DFT results

r2SCAN+U run on K₂UPuO₆ [Fm3̄m] finished: absolute value of eQV_zz/h at the oxygen nucleus = 1.35 MHz, O NQR frequency ν_NQR (highest line) = 0.403 MHz
r2SCAN meta-GGA run on Sr₂CmRuO₆ [P2₁/c] finished: absolute value of eQV_zz/h at the ruthenium nucleus = 7.19 MHz, Ru NQR frequency ν_NQR (highest line) = 2.09 MHz
r2SCAN+rVV10 run on Cs2RbTaPo4 [I-42m] finished: absolute value of eQV_zz/h at the rubidium nucleus = 16.5 MHz, Rb NQR frequency ν_NQR (highest line) = 8.25 MHz, tantalum electric field gradient (Vzz) = 0.53 ×10²¹ V/m², Ta quadrupolar asymmetry parameter ηQ = 0.00, absolute value of eQV_zz/h at the tantalum nucleus = 40.3 MHz, Ta NQR frequency ν_NQR (highest line) = 8.63 MHz
r2SCAN+U run on Sr₂CuPtO₆ [P2₁/c] finished: absolute value of eQV_zz/h at the copper nucleus = 96.0 MHz, Cu NQR frequency ν_NQR (highest line) = 48.1 MHz
r2SCAN+rVV10 run on Ag₂PbThBr₈ [P1̄] finished: absolute value of eQV_zz/h at the thorium nucleus = 1188 MHz, Th NQR frequency ν_NQR (highest line) = 326 MHz
r2SCAN+U+rVV10 run on CoCl2·2H2O [C2/m] finished: absolute value of eQV_zz/h at the oxygen nucleus = 9.84 MHz, O NQR frequency ν_NQR (highest line) = 2.80 MHz, hydrogen electric field gradient (Vzz) = 3.74 ×10²¹ V/m², H quadrupolar asymmetry parameter ηQ = 0.14, absolute value of eQV_zz/h at the hydrogen nucleus = 0.258 MHz, H NQR frequency ν_NQR (highest line) = 0.203 MHz
r2SCAN+rVV10 run on Ga₂GeSb [I4̄2d] finished: absolute value of eQV_zz/h at the germanium nucleus = 3.07 MHz, Ge NQR frequency ν_NQR (highest line) = 0.512 MHz, antimony electric field gradient (Vzz) = 0.14 ×10²¹ V/m², Sb quadrupolar asymmetry parameter ηQ = 0.00, absolute value of eQV_zz/h at the antimony nucleus = 1.86 MHz, Sb NQR frequency ν_NQR (highest line) = 0.559 MHz
r2SCAN meta-GGA run on Zr₂N [R3̄m] finished: absolute value of eQV_zz/h at the nitrogen nucleus = 0.112 MHz, N NQR frequency ν_NQR (highest line) = 0.084 MHz
r2SCAN+rVV10 run on K8SrPo6 [I-42m] finished: absolute value of eQV_zz/h at the strontium nucleus = 37.1 MHz, Sr NQR frequency ν_NQR (highest line) = 6.18 MHz
r2SCAN meta-GGA run on LuPtGe [Pnma] finished: absolute value of eQV_zz/h at the germanium nucleus = 31.9 MHz, Ge NQR frequency ν_NQR (highest line) = 5.30 MHz
r2SCAN+rVV10 run on Cs₂BeGeSe₄ [Fddd] finished: absolute value of eQV_zz/h at the beryllium nucleus = 0.029 MHz, Be NQR frequency ν_NQR (highest line) = 0.015 MHz, germanium electric field gradient (Vzz) = 0.46 ×10²¹ V/m², Ge quadrupolar asymmetry parameter ηQ = 0.27, absolute value of eQV_zz/h at the germanium nucleus = 2.18 MHz, Ge NQR frequency ν_NQR (highest line) = 0.362 MHz
r2SCAN meta-GGA run on SrNi₄B₄ [P4₂/n] finished: absolute value of eQV_zz/h at the nickel nucleus = 6.62 MHz, Ni NQR frequency ν_NQR (highest line) = 3.64 MHz, boron electric field gradient (Vzz) = 1.33 ×10²¹ V/m², B quadrupolar asymmetry parameter ηQ = 0.28, absolute value of eQV_zz/h at the boron nucleus = 1.30 MHz, B NQR frequency ν_NQR (highest line) = 0.660 MHz
r2SCAN meta-GGA run on BaSrMg₆ [Amm2] finished: absolute value of eQV_zz/h at the strontium nucleus = 13.5 MHz, Sr NQR frequency ν_NQR (highest line) = 2.18 MHz
r2SCAN meta-GGA run on CaPd₅Ga₂ [Immm] finished: absolute value of eQV_zz/h at the gallium nucleus = 20.0 MHz, Ga NQR frequency ν_NQR (highest line) = 11.2 MHz
r2SCAN meta-GGA run on Sc₃Pd₄Al [I4/mmm] finished: absolute value of eQV_zz/h at the aluminum nucleus = 0.628 MHz, Al NQR frequency ν_NQR (highest line) = 0.188 MHz
r2SCAN meta-GGA run on ScPtIn [P6̄2m] finished: absolute value of eQV_zz/h at the indium nucleus = 147 MHz, In NQR frequency ν_NQR (highest line) = 24.3 MHz